When a Br-for-I substitution ($\mathrm{Br_{I}}$) (next to 3 Mg) in Mg$_2$VI$_6$ (space group P$\bar{1}$) (sublattice concentration 1/24) is calculated with rVV10, the net spin moment of the cell is 12 μB and the largest spin moment on one atom is 2.737 μB.
When an I-for-S substitution (IS) (5-fold site) in RbAlS$_2$ (space group Ama2) (sublattice concentration 1/16) is calculated with GGA-PBEsol, the net spin moment of the cell is 1 μB and the largest spin moment on one atom is 0.144 μB.
We ran HISS on a neutral vacant Ga site (VGa) (site 6 of 7) in Ga$_7$P$_2$As$_2$Sb$_3$ (space group Cm) (42-atom simulation cell) (remark: doubtful) and found that its net spin moment of the cell is 0.500 μB and its largest spin moment on one atom is 0.045 μB.
We ran DFT-LDA on neutral interstitial H ($\mathrm{H_{i}}$) in potassium iododichloride (KICl$_2$) (space group R$\bar{3}$m) (28-atom simulation cell) and found that its net spin moment of the cell is 1 μB and its largest spin moment on one atom is 0.606 μB.
When a neutral vacant I site (VI) (site 1 of 2) in NaIn$_2$BiI$_6$ (space group R3) (30-atom simulation cell) is calculated with r²SCAN+rVV10, the net spin moment of the cell is 1 μB and the largest spin moment on one atom is 0.476 μB.
When a Cl-for-Se substitution (ClSe) (site 1 of 9) in Hf$_3$Zr$_2$SSe$_9$ (space group P3m1) (sublattice concentration 1/36) is calculated with r²SCAN+D3(BJ) (remark: doubtful), the net spin moment of the cell is 0.304 μB and the largest spin moment on one atom is 0.054 μB.
When a Zn-for-Al substitution (ZnAl) in CaAl$_2$B$_2$O$_7$ (space group R32) (sublattice concentration 1/8) is calculated with GGA-PBEsol, the net spin moment of the cell is 1 μB and the largest spin moment on one atom is 0.348 μB.
We ran DFT-LDA on a P-for-O substitution (PO) (site 1 of 2) in ramsdellite titanium(IV) oxide (space group Pnma) (sublattice concentration 1/16) (remark: doubtful: the moment doesn't fit the electron count, so bands are partly filled on this k-mesh) and found that its net spin moment of the cell is 0.875 μB and its largest spin moment on one atom is 0.637 μB.
We ran GGA-PBEsol on a Hg-for-In substitution (HgIn) in cubic indium digermanate (sublattice concentration 1/8) and found that its net spin moment of the cell is 1 μB and its largest spin moment on one atom is 0.107 μB.
When a neutral vacant Ca site (VCa) in calcium metaniobate (CaNb$_2$O$_6$) (space group C2/m) (36-atom simulation cell) is calculated with DFT-LDA, the net spin moment of the cell is 2 μB and the largest spin moment on one atom is 0.216 μB.
We ran r²SCAN+rVV10 on a neutral vacant Ru site (VRu) in hexagonal perovskite Ba$_3$LaRu$_2$O$_9$ (30-atom simulation cell) and found that its net spin moment of the cell is 4 μB and its largest spin moment on one atom is 1.136 μB.
We ran mTASK on a neutral As interstitial in Al5As3Se3 (space group Pm) (33-atom cell) and found that its net spin moment of the cell is 1 μB and its largest spin moment on one atom is 0.338 μB.
When a Mn-for-Cu substitution (MnCu) in Ru$_2$NiCu (space group P4/mmm) (sublattice concentration 1/9) is calculated with MS-B86bl (remark: doubtful), the net spin moment of the cell is 0.753 μB.
When the neutral Sr self-interstitial ($\mathrm{Sr_{i}}$) in Sr$_4$N$_2$BrI (space group R$\bar{3}$m) (32-atom simulation cell) is calculated with BEEF-vdW, the net spin moment of the cell is 1.996 μB and the largest spin moment on one atom is 0.238 μB.
When a Sb-for-Si substitution (SbSi) in langasite-type Ba$_3$Ga$_3$Si$_2$NbO$_{14}$ (sublattice concentration 1/4) is calculated with r²SCAN, the net spin moment of the cell is 1 μB and the largest spin moment on one atom is 0.261 μB.
We ran r²SCAN on Mo substituting for Si (site 5 of 5) in 15R-SiC (space group R3m) (5% Mo) and found that its net spin moment of the cell is 2 μB.
When neutral interstitial H ($\mathrm{H_{i}}$) in Al$_2$NP (space group Pmn2$_1$) (32-atom simulation cell) is calculated with DFT-LDA (remark: doubtful: the moment doesn't fit the electron count, so bands are partly filled on this k-mesh), the net spin moment of the cell is 0.556 μB and the largest spin moment on one atom is 0.052 μB.
When Ag substituting for Ca in Ca2Al2O5 (space group Ima2) (1 in 8) is calculated with PBEsol+D3(BJ), the net spin moment of the cell is 1 μB and the largest spin moment on one atom is 0.359 μB.
We ran PBEsol+D3(BJ) on a neutral vacant In site (VIn) (next to 2 N and 2 P) in In$_2$Al$_2$N$_3$P (space group Pm) ((001) biaxial strain ε = -2.4% (indexed on the ordered crystal's axes), 32 atoms per cell) and found that its net spin moment of the cell is 0.991 μB and its largest spin moment on one atom is 0.170 μB.
When Cr substituting for Rh in NaRhSe2 (space group R-3m) (1 in 7) is calculated with mBJ, the net spin moment of the cell is 3 μB and the largest spin moment on one atom is 2.773 μB.
When an As-for-S substitution (AsS) (site 2 of 2) in Cd$_3$Zn$_3$S$_2$Se$_4$ (space group Cm) (sublattice concentration 1/6) is calculated with r²SCAN (remark: doubtful: the moment doesn't fit the electron count, so bands are partly filled on this k-mesh), the net spin moment of the cell is 0.846 μB and the largest spin moment on one atom is 0.204 μB.
We ran r²SCAN-L on a neutral O vacancy (3-fold site) in MnPt3O6 (space group Cmmm) (30-atom cell) (remark: not the ground state; doubtful: the moment doesn't fit the electron count, so bands are partly filled on this k-mesh) and found that its net spin moment of the cell is 13.42 μB and its largest spin moment on one atom is 4.424 μB.
We ran r²SCAN on a neutral vacant Ga site (VGa) (site 3 of 3) in Ga$_3$Al$_3$P$_4$As$_2$ (space group Cm) (36-atom simulation cell) (remark: doubtful: the moment doesn't fit the electron count, so bands are partly filled on this k-mesh) and found that its net spin moment of the cell is 1.222 μB and its largest spin moment on one atom is 0.361 μB.
When a neutral vacant Se site ($\mathrm{Va_{Se}}$) (site 1 of 5) in a sheet of V$_2$Sn$_2$S$_3$Se$_5$ (36-atom simulation cell) is calculated with r²SCAN, the net spin moment of the cell is 8 μB and the largest spin moment on one atom is 1.422 μB.